{"compound": "Bi on an InAlP2 (110) substrate", "method": "r²SCAN with HSE06 band edges", "remark": "this method failed a lab check: a barrier's change between two contacts on one III–V crystal; this method failed a lab check: a barrier's change between two nitrides or other such compounds on Si or Ge", "electron barrier [eV]": 1.21, "hole barrier [eV]": 1.03}
{"compound": "NpRh2K2S6", "space_group": "C2/m, No. 12", "method": "r²SCAN shifted to the HSE06 gap", "refractive index at 589 nm (perpendicular to the ab plane)": 2.54, "refractive index at 589 nm (along b)": 3.26, "refractive index at 589 nm (along a)": 3.27}